Simulation summary

At the r2SCAN meta-GGA level, the As–Cd complex (AsN–CdGa) in hexagonal GaN (remark: As_N–Cd_Ga can rearrange into a lower defect) shows a pair binding energy (isolated defects minus complex) for As_N• + Cd_Ga× ⇌ (As_N-Cd_Ga)• of 0.77 eV, a pair binding energy (isolated defects minus complex) for As_N× + Cd_Ga× ⇌ (As_N-Cd_Ga)× of 0.66 eV and a pair binding energy (isolated defects minus complex) for As_N× + Cd_Ga′ ⇌ (As_N-Cd_Ga)′ of -0.20 eV. At the HSE06 hybrid DFT level, F on O's site next to a vacancy of Zr in HfZrO4 (space group Pc) (an ordered alloy) (remark: the host may rearrange around F_O–v_Zr(0); F_O–v_Zr can rearrange into a lower defect; the host may rearrange around v_Zr(-1); v_Zr can rearrange into a lower defect) shows a pair binding energy (isolated defects minus complex) for F_O• + V_Zr′ ⇌ (F_O-V_Zr)× of 0.97 eV.